Computed values

1. BN, F_i diffusion, zinc-blende, q=+1: RPA+ on r2SCAN's orbitals (remark: r2SCAN's barrier changed by +0.38 eV from the smaller supercell to the larger, so it may not be converged in the cell's size; this method missed its lab check) migration energy E_m for 3D transport 1.81 eV
2. TiO2, vacancy-mediated carbon diffusion on the oxygen sublattice, rutile, q=0: RPA+ on r2SCAN's orbitals (remark: The test that the top is a first-order saddle didn't settle; this method missed its lab check) migration energy E_m for 3D transport 1.51 eV
3. InGaAs2, N migration by the interstitial mechanism, ordered zinc-blende, charge 0, unpaired electrons: 1: HSE (remark: In r2SCAN, at the highest saddle, a mostly filled level lies 0.45 eV above the host's conduction edge, so with that method's gap the defect may not hold this charge there) ΔE_m for migration in the (0 0 1) plane 0.80 eV
4. Cu2MgO3 (Pmmn), vacancy-mediated magnesium self-diffusion, ion charge: 2, path: the easiest: HSE06 on a learned potential's paths E_mig 1.46 eV
5. Y3Al5O12 (Ia-3d), Ga_i diffusion, garnet, q=+3: HSE migration barrier for 3D percolation 0.92 eV
6. Ho3ReB7 (Cmcm), vacancy-mediated boron self-diffusion, path: the easiest: r2SCAN on a learned potential's paths E_mig 2.93 eV
7. HfSiO4 (I4_1/amd), N_i diffusion, zircon-type, q=-3: r²SCAN migration energy along [0 1 0] 1.64 eV, upper limit on E_mig for 3D diffusion 1.72 eV
8. ZnSe, Hf_i diffusion, q=+4: HSE (remark: In r2SCAN a form with the displaced host atom further from the guest, or the host further rearranged, lies up to 0.1 eV below the lowest compact form; this method missed its lab check) migration energy E_m for 3D transport 0.94 eV
9. wurtzite-stannite Cu2MgSiSe4, vacancy-mediated copper self-diffusion, ion charge: 1, path: the easiest: HSE06 on a learned potential's paths E_mig 0.80 eV
10. AlN, Au_i diffusion, q=+1: RPA+ on r2SCAN's orbitals (remark: this method missed its lab check) ΔE_m for migration in the (0 0 1) plane 1.23 eV
11. MgGa2SnN4 (I-42m), Mg migration by the vacancy mechanism, charge: 2, path: the easiest: HSE06 on a learned potential's paths E_mig 4.13 eV
12. GaAs, vacancy-mediated beryllium diffusion on the gallium sublattice, q=-4: r²SCAN (remark: The guest and the vacancy have formal charges of one sign, so they may repel, and be kept together only by the definition; this method missed its lab check) migration energy E_m for 3D transport 2.07 eV
13. Pt, He_i diffusion: r²SCAN migration barrier for 3D percolation 0.03 eV
14. Ti (P6_3/mmc), vacancy-mediated rhenium diffusion on the titanium sublattice, hcp: r²SCAN ΔE_m for migration in the (0 0 1) plane 0.83 eV, highest TS energy among impurity hops 0.83 eV, upper limit on E_mig for 3D diffusion 0.92 eV, activation energy for diffusion 2.91 eV, monovacancy formation energy 2.34 eV, solute–vacancy binding energy E_b (E_b > 0 for attraction) 0.26 eV
15. GeO2 (P4_2/mnm), vacancy-mediated strontium diffusion on the germanium sublattice, rutile, q=-6: HSE (remark: The guest and the vacancy have formal charges of one sign, so they may repel, and be kept together only by the definition) migration energy along [1 1 0] 2.50 eV, highest TS energy among impurity hops 2.13 eV
16. Ga2O3, P_i diffusion, β-phase, q=+5: HSE (remark: In r2SCAN a form with the displaced host atom further from the guest, or the host further rearranged, lies up to 0.2 eV below the lowest compact form; this method missed its lab check) migration energy along the [0 1 0] direction 2.34 eV